DFT results

Compound	Symmetry	System	Method	Remark	Result
SnSe(010) [Cmcm]/Ca₄As₂O(001) [I4/mmm]	-	-	r2SCAN+rVV10	-	interface separation energy 0.666 J m-2; shortest film–substrate distance 2.92 angstrom; interface dipole potential step ΔV 0.836 eV
Ca4Ag2Au	R-3m	-	r2SCAN	-	ρλ along the worst axis 20.6 ×10⁻¹⁶ Ω m²
Mo₂As	P4/nmm, No. 129	-	r2SCAN	-	volumetric mass density 9.39 g/cc; ΔE vs. competing phases 220 meV per atom; density of states at the Fermi level 0.28 per eV per atom
CaGeO₂(OH)₂	Cc, No. 9	-	HSE06	-	computed electronic band gap 5.82 eV
La₄Sb₃	I4̄3d, No. 220	-	r2SCAN+rVV10	-	abs(CQ) for Sb 87.6 MHz; highest nuclear quadrupole resonance frequency of antimony 26.3 MHz
Ta₂Pt₉Al	P4/mmm, No. 123	titanium on the tantalum site, site fraction 1/4	AM05	doubtful: it includes the strain energy of another functional's geometry	substitution energy -1.27 eV
Ca₃Au₇Ge₄	C2/m, No. 12	-	r2SCAN	-	Fermi-level DOS projected onto Ca 3d orbitals (per eV per Ca atom) 0.28; Fermi-level DOS projected onto Au 5d orbitals (per eV per Au atom) 0.099; Fermi-level DOS projected onto Ge 4s orbitals (per eV per Ge atom) 0.041; Fermi-level DOS projected onto Ge 4p orbitals (per eV per Ge atom) 0.48
Y₂MnSe₄	Fd3̄m, No. 227	-	r2SCAN+rVV10	-	Y RMS displacement per axis at 0 K 0.042 angstrom; Mn RMS displacement per axis at 0 K 0.050 angstrom; Se RMS displacement per axis at 0 K 0.044 angstrom
MgPd₇As₂Te₂	I4/mmm, No. 139	-	r2SCAN	-	C11 153 GPa; C12 96.3 GPa; C13 74.3 GPa; C33 170 GPa; C44 27.7 GPa; C66 71.2 GPa
K₄Y₃BiO₈	R3̄m, No. 166	-	r2SCAN shifted to the HSE06 gap	-	direct absorption onset at α = 1 μm⁻¹ 4.44 eV; computed excess of the optical onset over the energy gap 0.49 eV; direct absorption onset at α = 10 μm⁻¹ 4.44 eV; α_dir(589 nm) 0.00 per μm; η_max of an ideal 0.5 μm thick solar cell (direct transitions only) 0.0 %
ordered Ta₀.₇₅Nb₀.₂₅Fe₂	R3m, No. 160	-	r2SCAN + SOC	-	spin part of the magnetisation 1.22 T
Ca₁₆SmCu₃₁O₆₄	P1̄, No. 2	-	r2SCAN+U	-	volume 11.1 A^3/atom